Mg3Ni2 [Cmmm] was studied in r²SCAN, where its cell volume equals 161.3 Å³ and its number of formula units Z equals 2.